Computed values

At the WC level, Hf2 Pt1 V1 in Fm-3m shows a cell volume of 277.2 Å³ and a number of formula units Z of 4. According to DFT-r2SCAN, NaLi5Sb2 in P3m1 has a cell volume of 171.5 Å³ and a number of formula units Z of 1. According to vdW-DF, Al3 N4 Sc1 in R3m has a cell volume (hexagonal axes) of 284.5 Å³ and a number of formula units Z of 3. According to DFT-PBEsol, Cs2 O1 P2 S5 in Imm2 has a cell volume (Z = 2) of 590.2 Å³. At the DFT-PBEsol level, PtGe2 (platinum digermanide) in Pnnm shows a cell volume of 106.5 Å³, a number of formula units Z of 2 and a volume per atom of 17.74 Å³. According to r2SCAN+rVV10, La4N3F in Cmmm has a cell volume of 289.4 Å³ and a number of atoms in the cell of 16. According to SevenNet-0 (machine-learned potential), N3 Nb1 Ti2 in C2/m has a cell volume (24 atoms) of 242.5 Å³. At the DFT-r2SCAN level, Li2Te (lithium telluride) in P-43m shows a cell volume (Z = 4) of 264.2 Å³. According to DFT-r2SCAN, Cd1 Cl6 Ir1 Rb1 in C2 has a cell volume of 536.9 Å³ and a number of formula units Z of 2. According to PET-OMat-S (machine-learned potential), Cl1 Na1 Se1 Sr1 in R3m has a cell volume (hexagonal axes, Z = 3) of 349.8 Å³ and a volume per atom of 29.15 Å³. According to DFT-r2SCAN, Ca3 Ga3 Ge3 O14 in P321 has a cell volume of 285.2 Å³, a number of formula units Z of 1 and a volume per atom of 12.40 Å³. According to DFT (LDA), Mg2 O3 Zn1 in Immm has a cell volume of 109.3 Å³ and a number of formula units Z of 2. According to revPBE+D3, KSbSe2 in P-1 has a cell volume of 466.6 Å³ and a number of atoms in the cell of 16. At the PET-OMAD-S (machine-learned potential) level, As2 Ga2 In1 Sb1 in P3m1 shows a cell volume (Z = 2) of 317.5 Å³. At the AFQMC level, zinc-blende ZnS in F-43m shows a cell volume of 156.7 Å³ and a number of atoms in the cell of 8. According to EAM (force field), WNi4Al3 in I4/mmm has a cell volume (16 atoms) of 218.7 Å³.